Calculated properties

[rev-vdW-DF2] GeSb2Se4, 2D slab, bilayer, 0° twist, Se over deeper-lying Se: density of states within about 0.2 eV of the Fermi level = 0.118 states/eV per atom
[WC] γ-molybdenum monocarbide: density of states within about 0.2 eV of the Fermi level = 0.210 states/eV per atom, mean Fermi velocity = 5.727 10⁵ m/s
[DFT-r2SCAN] B2 CaCd (Pm-3m, No. 221): density of states within about 0.2 eV of the Fermi level = 0.599 states/eV per atom, mean Fermi velocity = 7.875 10⁵ m/s, Drude plasma energy (mean over directions) = 6.489 eV, resistivity times mean free path, ρλ (mean over directions) = 10.57 10⁻¹⁶ Ω m²
[AM05] CaHfNi2C2 (P-4m2, No. 115), (001) biaxial strain, ε_∥ = -3%, ε_⊥ = 0: density of states within about 0.2 eV of the Fermi level = 0.398 states/eV per atom, energy relative to the unstrained cell = 36.50 meV/atom, mean in-plane stress, positive in tension = -14.82 GPa